Computed values

Formula	Space group	Theory	Remark	Result
amorphous Ge39Se61	-	r2SCAN+rVV10	a learned potential made the glass	ρ 4.451 g/cc; elastic modulus 20.970 GPa; CN_avg 2.743; average bond length 2.404 Å; formation energy per atom (E_form) -0.185 eV per atom
Li₂PdSn	F-43m	DFT (r2SCAN)	-	mass density 6.24 g/cc; energy above the convex hull of competing phases -28 meV atom⁻¹; cohesion energy 3.22 eV per atom; Fermi-level density of states 0.33 per eV per atom
AgMnSbO₄F₂	P-1	r2SCAN+U+rVV10	-	mass density 6.25 g/cc; energy above the convex hull of competing phases 10 meV atom⁻¹
BaY₂Mg₂C₃	R-3m	DFT (r2SCAN)	-	mass density 4.33 g/cc; energy above the convex hull of competing phases 479 meV atom⁻¹; cohesion energy 4.42 eV per atom; Fermi-level density of states 0.60 per eV per atom
CsNa₂Sn₂Cl₇	Fmm2	DFT (r2SCAN)	-	mass density 3.02 g/cc; energy above the convex hull of competing phases 29 meV atom⁻¹; cohesion energy 3.19 eV per atom
chromium monogermanide	P2₁3	DFT (r2SCAN)	-	mass density 7.06 g/cc; energy above the convex hull of competing phases 69 meV atom⁻¹; cohesion energy 3.62 eV per atom; Fermi-level density of states 0.36 per eV per atom
Sc8Ga2Si	C2/m	DFT (r2SCAN)	-	mass density 3.70 g/cc
La₄NiPt₃Bi₄	P-43m	DFT (r2SCAN)	-	mass density 10.35 g/cc; ⟨dNN⟩ 2.956 Å; cell parameter a 6.888 Å; average nearest-neighbor distance around Ni (CN = 8) 2.945 Å; average nearest-neighbor distance around Pt (CN = 8) 2.995 Å
ScHf₂Sn	Cmcm	DFT (r2SCAN)	-	mass density 9.26 g/cc; energy above the convex hull of competing phases -23 meV atom⁻¹; cohesion energy 5.44 eV per atom; Fermi-level density of states 0.52 per eV per atom
Ca3CdZnAs2S2	P21/m	r2SCAN+rVV10	-	mass density 4.18 g/cc; energy above the convex hull of competing phases 27 meV atom⁻¹; cohesion energy 3.94 eV per atom
ordered Mg₀.₅Cd₀.₅Pd	Fm-3m	DFT (r2SCAN)	-	mass density 8.860 g/cc; ⟨dNN⟩ 2.771 Å; cell parameter a 6.399 Å; average distance from the Cd site to its 8 nearest neighbors 2.771 Å
amorphous Si93Zr7 oxide	-	r2SCAN+rVV10	a learned potential made the glass	ρ 2.414 g/cc; elastic modulus 66.239 GPa; mean coordination of the cations 4.065; average bond length 1.652 Å; formation energy per atom (E_form) -2.996 eV per atom
amorphous tin tungsten indium oxide (Sn₀.₇₅W₀.₁₃In₀.₁₂O₂.₀₇)	-	r2SCAN+rVV10	a learned potential made the glass	ρ 6.64 g/cc
B2 ZrPd	Pm-3m	DFT (r2SCAN)	elastically unstable	mass density 8.82 g/cc
HfTe₄Cl₆	P-1	rev-vdW-DF2	-	mass density 4.46 g/cc; energy above the convex hull of competing phases 6 meV atom⁻¹
La₃Al₄	Cmcm	DFT (r2SCAN)	-	mass density 4.41 g/cc; energy above the convex hull of competing phases 89 meV atom⁻¹; cohesion energy 4.15 eV per atom; Fermi-level density of states 0.64 per eV per atom